Computed values

formula & symmetry & functional & result \\
\hline
Ca$_{2}$Ga$_{3}$Ni$_{4}$Si & P$\bar{4}$m2, no. 115 & DFT (r2SCAN) & plasma frequency 4.28 eV; rms Fermi velocity 4.58 ×10⁵ m/s; resistivity times mean free path 13.2 ×10⁻¹⁶ Ω m²; lowest plasma frequency 3.28 eV; highest plasma frequency 4.70 eV; resistivity times mean free path along best axis 10.6 ×10⁻¹⁶ Ω m² \\
Sr2CaPd6PtB2 & R-3m & DFT (r2SCAN) & quadrupole coupling size (Ca) 3.87 MHz; highest NQR line (Ca) 0.829 MHz; field gradient Vzz (Pd) -9.31 ×10²¹ V/m²; field gradient's asymmetry (Pd) 0.72; quadrupole coupling size (Pd) 149 MHz; highest NQR line (Pd) 41.2 MHz \\